First-principles data

Al5C3N(0001) [P63/mmc] on top of gallium antimonide (111)A [F-43m] was studied in r²SCAN+rVV10, where its separation work equals 0.61 J/m^2, its shortest interatomic distance across the interface equals 2.37 Å and its dipole potential step across the interface equals -1.12 eV.
Within r2SCAN, LaPdAu3 (No. 11) is found to have a ratio of absorption cross-section to particle volume for a small sphere suspended in water at wavelengths of 400 to 700 nm of 18 μm²/μm³ and a ratio of absorption cross-section to particle volume for a small sphere suspended in water at wavelengths of 700 to 1350 nm of 6.5 μm²/μm³.
Within PBEsol, Ti4PdAg3 (P4/mmm) is found to have an atomic volume of 16 Å³ per atom.
Within PET-MAD-S 1.6 (machine-learned potential), a neutral Pd antisite on the Mg site (Pd(Mg)) (next to 7 Mg and 7 Pd) in Mg4Pd3 (No. 148) (28-atom host supercell, Mg-rich regime) is found to have a ΔEf of 1.8 eV.
When WCl6 (R-3) is measured, the formation enthalpy is -602.5 kJ/mol (298 K). WCl6 (R-3) (on the r2SCAN+rVV10 structure) was studied in RPA, where its formation enthalpy equals -0.9 eV per atom.
Within r2SCAN, Sr6CaZr(BO3)6 (No. 148) is found to have a stiffness matrix element C11 of 111 GPa, a stiffness matrix element C12 of 33.4 GPa, a stiffness matrix element C13 of 41.4 GPa, a stiffness matrix element C33 of 150 GPa, a stiffness matrix element C44 of 45.8 GPa and a stiffness matrix element C14 of -3.1 GPa.
SrAu2GaGe (No. 129) was studied in r2SCAN, where its atomic volume equals 21 Å³ per atom.
Within r2SCAN, Ba16Re6O37 (No. 12) is found to have an energy separation between the two highest valence bands of 0.10 eV.
Within PBEsol+D3, ZnIn2SnO6 (R3) is found to have an effective mass of electrons of 0.16 m_0.
Within r2SCAN, Ba2AuZn7 (No. 115) is found to have a PDOS(EF) of barium 5d orbitals per eV per atom of Ba of 1.11, a PDOS(EF) of gold 5d orbitals per eV per atom of Au of 0.058 and a PDOS(EF) of zinc 3d orbitals per eV per atom of Zn of 0.006.
K2CdP2O7 (No. 15) (temp. 300 K) was studied in r2SCAN, where its lattice thermal conductivity along the c axis equals 1.4 W/m-K.
V-phase Ti4Ni4Si7 was studied in r2SCAN, where its shear modulus of elasticity equals 112 GPa, its E equals 279 GPa, its ν equals 0.25, its density equals 5.39 g/cc, its bulk modulus of elasticity equals 184 GPa and its elastic anisotropy index Aᵁ equals 0.04.
the crystalline Ti3WN4–zirconia interface, interfacial oxygen 4.5 nm⁻² was studied in r²SCAN with HSE06 band edges (remark: a learned potential made the glass; doubtful), where its p-type SBH equals 3.261 eV.
Mg2TaNi3Bi3 (No. 9) was studied in r2SCAN, where its electron density-of-states effective mass equals 1.8 m_0, its effective DOS Nc (T = 300 K) equals 6e+19 per cm³, its energy offset of the second conduction band from the first equals 0.06 eV, its effective hole mass equals 0.60 m_0, its mh* (DOS) equals 0.98 m_0 and its NV (300 K) equals 2.4e+19 per cm³.
SrScIrO6 (No. 149) was studied in r2SCAN, where its plasma frequency equals 0.91 eV, its root mean square (RMS) electron velocity on the Fermi surface equals 0.95 ×10⁵ m/s, its ρλ equals 62.1 ×10⁻¹⁶ Ω m², its smallest intraband plasma frequency equals 0.66 eV, its largest principal plasma frequency equals 1.26 eV and its resistivity × MFP along the best axis equals 33.7 ×10⁻¹⁶ Ω m².
Mg2Ag6Ga (No. 136) was studied in r2SCAN, where its width of the energy range where the principal components of Re ε differ in sign equals 0.00 eV and its average interband ε₂ between 800 and 2500 nm equals 45.